Simulation summary

At the PBEsol level, ilmenite-type MnSnO3 (remark: not the ground state) shows a cell volume V (hexagonal axes, 30 atoms) of 358.2 Å³ and a volume per atom of 11.94 Å³.
According to SevenNet-l3i5 (machine-learned potential), intermetallic NbPt4 (#87) has a unit-cell volume of 159.5 Å³ and a number of formula units Z of 2.
According to PET-OMAD-S (machine-learned potential), anatase TiO2 (#141) has a conventional cell volume of 135.5 Å³, a number of formula units Z of 4 and a volume per atom of 11.30 Å³.
At the LDA level, copper chromium sulfide (Cu2CrS4) (#111) shows a unit cell volume (Z = 1) of 129.5 Å³.
At the optB88-vdW level, CGe7 (#25) shows a volume of the unit cell (Z = 1) of 168.8 Å³.
At the rVV10 level, niobium tin platinum telluride (NbSnPtTe6) (#146) shows a volume of the unit cell (hexagonal axes, 27 atoms) of 824.6 Å³.
At the r²SCAN level, zinc vanadium selenide (ZnV4Se8) (#216) shows a unit cell volume of 1081 Å³, a number of formula units Z of 4 and a volume per atom of 20.79 Å³.
At the r2SCAN+U level, aluminum vanadium oxide (Al2VO4) (#74) shows a unit-cell volume (56 atoms) of 544.3 Å³.
According to B3LYP, Ca3SeC3 (#187) has a unit-cell volume (7 atoms) of 136.5 Å³.
At the PBE level, In6PNAs4 (#25) shows a volume of the unit cell of 320.1 Å³, a number of formula units Z of 1 and a volume per atom of 26.68 Å³.
According to r²SCAN, intermetallic Y2NiPt (#11) has a volume of the unit cell of 169.6 Å³, a number of atoms in the cell of 8 and a volume per atom of 21.20 Å³.
According to PBEsol, HfTiTe4 (Pc) has a unit cell volume (12 atoms) of 316.1 Å³.
At the r²SCAN level, calcium hafnium lead oxide (CaHfPb2O6) (#99) shows a conventional cell volume of 146.3 Å³ and a number of formula units Z of 1.
According to PBEsol, barium strontium silver telluride (Ba3SrAg4Te6) (#8) has a unit-cell volume of 874.9 Å³, a number of formula units Z of 2 and a volume per atom of 31.25 Å³.
At the PET-OMAD-S+D3(BJ) (machine-learned potential) level, epsilon-InSe shows a unit cell volume (Z = 4) of 218.6 Å³.
At the MACE-MPA-0 (machine-learned potential) level, molybdenum arsenide (MoAs2) (#194) (remark: doubtful: it relaxed to a cell whose proportions differ from the given one's by over 8%) shows a unit cell volume (6 atoms) of 111.9 Å³ and a volume per atom of 18.65 Å³.
According to r2SCAN+rVV10, bismuth indium telluride (BiIn2Te2) (#164) has a cell volume of 365.3 Å³ and a number of atoms in the cell of 10.
At the r²SCAN level, Sr2Ag4TeS3 (Amm2) shows a cell volume V of 462.1 Å³ and a number of formula units Z of 2.
According to PBEsol, lithium magnesium platinum silicide (LiMgPt3Si) (#160) has a unit cell volume (hexagonal axes, Z = 3) of 279.6 Å³.
At the PBEsol level, tungsten titanium vanadium selenide (WTi2VSe8) (#35) shows a cell volume V (24 atoms) of 506.5 Å³ and a volume per atom of 21.11 Å³.
According to r2SCAN+rVV10, thallium gold telluride (TlAuTe) (#198) has a unit cell volume of 358.7 Å³ and a number of formula units Z of 4.
At the r²SCAN level, lanthanum nickel germanide (LaNiGe2) (#63) shows a volume of the unit cell of 309.3 Å³ and a number of formula units Z of 4.
At the PBEsol level, Co8Pt3 (C2/m) shows a unit cell volume of 260.6 Å³ and a number of atoms in the cell of 22.
At the r²SCAN level, KBaTiNbO6 (F-43m) shows a unit cell volume (Z = 4) of 511.0 Å³.
At the r²SCAN level, intermetallic Y2ScAl2 (#71) shows a conventional cell volume (10 atoms) of 253.4 Å³.
At the r2SCAN+rVV10 level, rubidium indium molybdenum oxide (RbInMo2O8) (#147) shows a cell volume V (12 atoms) of 206.4 Å³ and a volume per atom of 17.20 Å³.
According to r²SCAN, neodymium iridium germanide (NdIr2Ge2) (#129) has a cell volume (Z = 2) of 182.7 Å³.
At the r²SCAN level, sodium calcium arsenide (NaCaAs) (#189) shows a unit-cell volume of 218.1 Å³ and a number of atoms in the cell of 9.
At the MACE-MPA-0 (machine-learned potential) level, Mo2Ru (Fd-3m) shows a cell volume of 363.6 Å³, a number of formula units Z of 8 and a volume per atom of 15.15 Å³.
According to r²SCAN, Ti6FeTeS (P-6) has a conventional cell volume of 142.3 Å³ and a number of atoms in the cell of 9.
According to SevenNet-l3i5 (machine-learned potential), cadmium zinc oxide (CdZn2O3) (#5) has a conventional cell volume (Z = 4) of 331.0 Å³ and a volume per atom of 13.79 Å³.
At the PET-OMat-S (machine-learned potential) level, TiGeSi4N8 (#82) shows a cell volume (28 atoms) of 296.1 Å³.